First-principles data

We ran GGA-PBEsol on AlCa₃N₃ (P4/mmm) and found that its volume of the conventional unit cell (7 atoms) is 110.6 Å³. We ran HSE03 on Cl₂Cs₂F₄S (I4/m) and found that its cell volume is 508.9 Å³ and its number of atoms in the cell is 18. We ran mBEEF on Ba2InRh3O8 (R3m) and found that its unit-cell volume (hexagonal axes) is 639.2 Å³, its number of formula units Z is 3 and its volume per atom is 15.22 Å³. We ran r²SCAN on orthorhombic BCr and found that its volume of the unit cell (Z = 4) is 66.16 Å³ and its volume per atom is 8.270 Å³. We ran r²SCAN on Al₉Fe₆Ge (P4/nmm) and found that its unit-cell volume (Z = 2) is 398.7 Å³. When Ba₂FO₃Y (P4/nmm) is calculated with r²SCAN, the volume of the conventional unit cell (Z = 2) is 260.5 Å³. When KSe₂Ti (R3m) is calculated with GGA-PBEsol, the unit cell volume (hexagonal axes) is 275.6 Å³ and the number of atoms in the cell is 12. We ran r2SCAN+rVV10 on C₂H₈FN₄O₄P (Cc) and found that its cell volume V (80 atoms) is 717.6 Å³ and its volume per atom is 8.970 Å³. When GaP is calculated with GGA-PBEsol, the unit cell volume (Z = 4) is 160.8 Å³ and the volume per atom is 20.09 Å³. When tetragonal O₃SrTi (I4/mcm) is calculated with PBE+U, the unit cell volume (Z = 4) is 247.5 Å³ and the volume per atom is 12.38 Å³. When Co₄LaSn₆ (I4̄2m) is calculated with r²SCAN, the volume of the conventional unit cell is 425.3 Å³ and the number of formula units Z is 2. We ran r²SCAN on F₈Hg₃Na (Pm3̄m) and found that its unit cell volume (Z = 1) is 163.6 Å³.